DFT results

## tetragonal Pd₄La₂Si₃P (P4mm)
r2SCAN meta-GGA results
unscreened plasma energy of the conduction electrons: 4.60 eV
minimum principal-axis bare plasma energy ħω_p,min: 4.15 eV
lowest volume plasmon energy Ep: 14.67 eV
percentage of solar radiation absorbed by an opaque slab: 46 %
visible transmittance T_vis at a film thickness of 10 nm: 38 %
width of the photon-energy range with hyperbolic dispersion: 0.00 eV